Computed values

With r2SCAN+rVV10, we obtain for amorphous Hf63Zr27Y10 oxide (remark: a learned potential made the glass) a harmonic heat capacity (500 K) of 0.372 J/(g K) and a harmonic heat capacity (600 K) of 0.384 J/(g K).

Calculations on amorphous titanium tantalum barium oxide (Ta/(Ti+Ta+Ba) = 0.19, Ba/(Ti+Ta+Ba) = 0.07) with r2SCAN+rVV10 (remark: a learned potential made the glass) yield a harmonic heat capacity (100 K) of 0.192 J/(g K), a harmonic heat capacity (150 K) of 0.300 J/(g K), a harmonic heat capacity (200 K) of 0.385 J/(g K), a harmonic heat capacity (250 K) of 0.450 J/(g K), a harmonic heat capacity (300 K) of 0.497 J/(g K) and a harmonic heat capacity (400 K) of 0.560 J/(g K).